{"formula": "Br1 Mn2 P1", "sg": "P-6m2", "xc": "GGA-PBE", "remark": "another spin order may be lower", "net magnetic moment [μB per formula unit]": 6.02}
{"formula": "Al1 B1 Na2 O4", "sg": "P21/c", "xc": "r²SCAN", "net magnetic moment [μB per formula unit]": 0.00}
{"formula": "intermetallic Co4AgAl5", "sg": "P4/mmm", "xc": "DFT-LDA", "net magnetic moment [μB per formula unit]": 0.00}
{"formula": "intermetallic Gd6CoCuCd", "sg": "Immm", "xc": "r²SCAN", "net magnetic moment [μB per formula unit]": 46.10}
{"formula": "B2 O4 V1", "sg": "C2/c", "xc": "r2SCAN+U+rVV10", "net magnetic moment [μB per formula unit]": 0.00}
{"formula": "Ba1 O4 S1", "sg": "I41/amd", "xc": "r²SCAN", "net magnetic moment [μB per formula unit]": 0.00}
{"formula": "lanthanum aluminum iodide La2Al3I15", "sg": "R32", "xc": "r²SCAN", "net magnetic moment [μB per formula unit]": 0.00}
{"formula": "B2 CoAl", "sg": "Pm-3m", "xc": "rSCAN", "net magnetic moment [μB per formula unit]": 0.14}
{"formula": "Pt4CoNi5", "sg": "P4/mmm", "xc": "DFT-LDA", "remark": "another spin order may be lower", "net magnetic moment [μB per formula unit]": 5.64}
{"formula": "gadolinium zinc aluminum germanide GdZnAlGe2", "sg": "P3m1", "xc": "r²SCAN", "net magnetic moment [μB per formula unit]": 0.00}
{"formula": "serrabrancaite (MnPO4·H2O)", "xc": "r2SCAN+U+rVV10", "net magnetic moment [μB per formula unit]": 0.00}
{"formula": "Ag1 As1 Ba4 Ge1 Hg1", "sg": "P4/mmm", "xc": "r2SCAN+rVV10", "net magnetic moment [μB per formula unit]": 0.00}
{"formula": "barium copper americium oxide Ba2CuAmO6", "sg": "I4/mmm", "xc": "r²SCAN", "net magnetic moment [μB per formula unit]": 0.00}
{"formula": "As1 Ca3 P2", "sg": "P-62m", "xc": "r²SCAN", "net magnetic moment [μB per formula unit]": 0.00}
{"formula": "lithium copper tungsten oxide Li2CuW2O8", "sg": "P-1", "xc": "DFT-LDA", "net magnetic moment [μB per formula unit]": 0.00}
{"formula": "CoNi12Ga2Sb", "sg": "P4/mmm", "xc": "r²SCAN", "remark": "the magnetic order is undecided", "net magnetic moment [μB per formula unit]": 0.00}
{"formula": "titanium indium aluminum oxide TiIn2AlO6", "sg": "R3", "xc": "GGA-PBEsol", "remark": "another spin order may be lower", "net magnetic moment [μB per formula unit]": 0.69}
{"formula": "lead iron oxide PbFe2O4", "sg": "R-3", "xc": "r2SCAN+U", "net magnetic moment [μB per formula unit]": 0.00}
{"formula": "gold molybdenum sulfide Au2MoS4", "sg": "Pm", "xc": "r2SCAN+rVV10", "net magnetic moment [μB per formula unit]": 0.00}
{"formula": "barium arsenide BaAs3", "sg": "C2/m", "xc": "r²SCAN", "net magnetic moment [μB per formula unit]": 0.00}
{"formula": "barium ruthenium tantalum oxide Ba2RuTaO6", "sg": "P4/mmm", "xc": "GGA-PBEsol", "remark": "another spin order may be lower", "net magnetic moment [μB per formula unit]": 0.97}
{"formula": "B2 O5 Sr1 Zn1", "sg": "C2221", "xc": "GGA-PBE", "net magnetic moment [μB per formula unit]": 0.00}
{"formula": "calcium palladium germanide Ca2Pd3Ge", "sg": "R-3m", "xc": "r²SCAN", "net magnetic moment [μB per formula unit]": 0.00}
{"formula": "gadolinium zinc germanide Gd2Zn6Ge3", "sg": "P-62m", "xc": "PBE+U", "net magnetic moment [μB per formula unit]": 0.00}